First-principles data

compound  space group  method  reflectance at 450 nm [%]  reflectance at 550 nm [%]  reflectance at 633 nm [%]  reflectance at 650 nm [%]
orthorhombic PtGa3  Cmcm  DFT-r2SCAN  62  60  60  60
monoclinic HgAsP  Cm  r2SCAN+rVV10  44  42  41  41
tetragonal Ca4PdPt3  P4/mmm  DFT-r2SCAN  59  70  75  75
rhombohedral YScSeS  R3m  DFT-r2SCAN  29  48  63  63